DFT results

Hg₂Ca₂SiGe (P6̄m2) | PET-OMAD-S (machine-learned potential) | conventional cell volume: 137.4 Å³ | number of atoms in the cell: 6
Cr₄MnMgO₈ (F4̄3m) | r²SCAN+U | conventional cell volume (Z = 4): 592.5 Å³
Tl2Ga2SbBi3 (Pm) | GGA-PBEsol | conventional cell volume (Z = 1): 222.0 Å³
RaHgTeS (Cmc21) | vdW-DF-cx | conventional cell volume (16 atoms): 516.3 Å³
TbPdSn (P-62m) | r²SCAN | conventional cell volume (9 atoms): 195.6 Å³
Zn₄Co₄ZrHf₃ (Cm) | GGA-PBEsol | conventional cell volume: 350.7 Å³ | number of atoms in the cell: 24
NiCo₂ (Pnma) | EAM (force field) | conventional cell volume (12 atoms): 132.9 Å³
Ag2InGe (Cmmm) | r²SCAN | conventional cell volume: 640.3 Å³ | number of formula units Z: 8
MgYIr4 (F-43m) | r²SCAN | conventional cell volume (24 atoms): 412.4 Å³ | volume per atom: 17.19 Å³
MgAg₂SiTe₄ (I4̄2m) | r²SCAN | conventional cell volume: 501.1 Å³ | number of atoms in the cell: 16
ScAlBN3 (P3m1) | AM05 | conventional cell volume (Z = 1): 60.62 Å³
KAs₄O₆I (P6/mmm) | GGA-PBE | conventional cell volume (12 atoms): 239.5 Å³